formula & symmetry & case & functional & remark & result \\
\hline
Tl3Mg2SbS6 & C2/m & - & DFT (r2SCAN) & - & electron effective mass m$_e$* at 3° from the (001) normal 0.37 m₀; electron effective mass along b 0.64 m₀; electron mass 3° off the a-axis 0.80 m₀ \\
IrNi$_2$Fe$_5$ & I4/mmm & - & DFT (r2SCAN) & - & width of the hyperbolic region 0.00 eV; average imaginary part of the interband relative permittivity (800–2500 nm) 40 \\
AgRhSr$_2$ & Amm2 & - & DFT (r2SCAN) & - & shear modulus 18.7 GPa; elastic modulus 48.2 GPa; Poisson ratio (ν) 0.29; ρ 5.70 g cm⁻³; K 37.7 GPa; universal anisotropic index 0.21 \\
TaRhIrGa & I-4m2 & - & DFT (r2SCAN) & - & average volume per atom 14.8 Å^3/atom \\
Pu$_4$PS$_3$ & I4/mmm & - & hybrid DFT (HSE06) & - & calculated band-gap energy 0.00 eV \\
CuC2N3 & Cmcm & - & r2SCAN+D3(BJ) & - & average volume per atom 12.8 Å^3/atom \\
InLa$_4$N & Cmcm & - & DFT (r2SCAN) & - & density of states at the Fermi energy 0.75 per eV per atom \\
Hg$_2$KRbAs$_2$ & P-3m1 & at 300 K & r2SCAN+rVV10 & - & phonon frequency at which cumulative κ$_{lat}$ reaches 50% of the total 36 cm-1; phonon frequency at which cumulative κ$_{lat}$ reaches 90% of the total 118 cm-1 \\
ReTeSe & F-43m & - & perturbation theory (r2SCAN) & - & high-frequency dielectric constant ε$_∞$ used in the AMSET calculation 16.4 \\
crystalline W3Hf on amorphous HfO2 with 7 O/nm² between them & - & - & r2SCAN with HSE06 band edges & a learned potential made the glass; doubtful & barrier height Φ$_{Bp}$ 3.926 eV \\
Mg14AgGa & Amm2 & - & DFT (r2SCAN) & - & R(450 nm) 90 %; R(550 nm) 91 %; R(633 nm) 91 %; R(650 nm) 91 % \\
GaBaF$_5$ & P2$_1$2$_1$2$_1$ & silicon atom occupying a gallium lattice site & r2SCAN with HSE06 band edges & further charges may be stable & (0/+1) donor level above the valence band 6.50 eV; (0/+1) donor level below the conduction band 2.04 eV \\
SrCaLi2P2 & P-3m1 & - & PET-MAD-S 1.6 (machine-learned potential) & - & single-crystal elastic constant C44 41.36 GPa; Poisson's ratio from the Hill-averaged bulk and shear moduli 0.174; longitudinal wave speed c$_L$ in a polycrystal 6.096 km s⁻¹; polycrystalline shear wave velocity 3.831 km s⁻¹; Debye temperature (elastic) 457.7 K \\
AlRu$_3$Nb$_2$ & P4/mmm & - & PET-OMat-S (machine-learned potential) & - & isotropic shear modulus μ (Hill approximation) 79.59 GPa; isotropic Young's modulus in the Voigt–Reuss–Hill (VRH) scheme 213.0 GPa; single-crystal elastic constant C11 298.5 GPa; single-crystal elastic constant C12 187.0 GPa; single-crystal elastic constant C13 170.3 GPa; single-crystal elastic constant C33 324.4 GPa \\
PaLiF$_6$ & R-3 & - & hybrid DFT (HSE06) & - & calculated band-gap energy 6.69 eV \\
Cu8As2P & Immm & - & DFT (r2SCAN) & - & average Cu Bader charge 0.20 e; average As Bader charge -0.47 e; average P Bader charge -0.65 e \\
ScZr12Al3 & P4/mmm & neutral Zr vacancy (site 4 of 5), 32-atom cell, from the pure elements & r2SCAN+rVV10+SOC & doubtful: it includes the strain energy of another functional's geometry & formation energy 2.42 eV \\
Nb$_3$KO$_8$ & Cmcm & - & DFT (LDA) & without LO-TO splitting & ω$_{max}$(Γ) 991 cm-1 \\
orthorhombic PbO & - & +3.6% biaxial strain in the (100) plane, other dimensions held & MGGAC & - & harmonic mean of the directional hole effective masses 7.170 m₀ \\
PbSnGe$_4$S$_2$Te$_4$ & Cm & +1.5% biaxial strain in the (001) plane & DFT (PBEsol) & - & average volume per atom 26.2 Å^3/atom \\
SnGa$_4$Zn$_3$Ca$_2$ & P-4m2 & - & DFT (r2SCAN) & - & small-sphere absorption in water over the 400–700 nm range 9.5 μm²/μm³; small-sphere absorption in water over the 700–1350 nm range 5.1 μm²/μm³ \\
K$_2$PbO$_6$H$_6$ & R-3 & - & r2SCAN shifted to the HSE06 gap & - & refractive index in the long-wavelength limit 1.70; high-frequency dielectric constant 2.88; 589 nm refractive index 1.73; birefringence Δn at long wavelengths 0.001; birefringence (λ = 589 nm) 0.002; Abbe value 30 \\
GaHf$_5$ & Cmmm & germanium atom occupying a gallium lattice site, 1 in 6 & mBEEF & - & density of states within about 0.4 eV of the Fermi energy 1.003 states/eV per atom \\
(111) AlMnNi$_2$ surface & Fm-3m & top layer a half-occupied layer of Mn, then Ni & DFT (r2SCAN) & - & direction-averaged surface stress (tensile positive) 1.6 N/m \\